Computed values

We ran r²SCAN+rVV10 on Tl2PbCu2Br6 (C2/m) and found that its mean Bader atomic volume of thallium is 35.0 Å3, its mean Bader atomic volume of lead is 25.2 Å3, its mean Bader atomic volume of copper is 16.0 Å3 and its mean Bader atomic volume of bromine is 36.8 Å3. We ran r2SCAN on AgPtTeO6 (C2/c) and found that its net magnetization is 0.0 μ_B/atom. We ran r²SCAN+U+rVV10 on MnAl2I2Cl6 (C2/m) and found that its mean Bader atomic volume of manganese is 12.3 Å3, its mean Bader atomic volume of aluminum is 5.0 Å3, its mean Bader atomic volume of iodine is 49.4 Å3 and its mean Bader atomic volume of chlorine is 34.2 Å3. We ran r²SCAN+rVV10 on NiVTe2 (Cmce) and found that its nearest-neighbour bond length d(Ni–Te) is 2.49 Å and its nearest-neighbour bond length d(Ni–V) is 2.59 Å.